Computed values

formula & symmetry & method & ΔE$_f$ [eV/atom] \\
\hline
NaSnP & P6$_3$mc & r2SCAN+rVV10 & -0.39 \\
NbS2BrCl & P-1 & r2SCAN+rVV10 & -1.15 \\
LaLuTeSe2 & Cmcm & r2SCAN & -2.01 \\
BaCaZnP$_2$ & Cmc2$_1$ & LAK & -1.13 \\
chalcopyrite LiInSe$_2$ & - & HSE06 & -1.01 \\
NbSe & P-6m2 & PBEsol & -0.67 \\
NaHg$_3$ & P6$_3$/mmc & r2SCAN & -0.22 \\
NaTlBr$_4$ & I-42m & r2SCAN+rVV10 & -0.93 \\
Al$_3$PSb$_2$ & I-4m2 & LDA & -0.25 \\
TiP$_2$O$_6$ & P-31c & r2SCAN+rVV10 & -2.61 \\
Cs$_6$I$_5$ & C2/m & r2SCAN & -1.60 \\
Y$_6$Co$_2$Ga & Immm & r2SCAN & -0.22 \\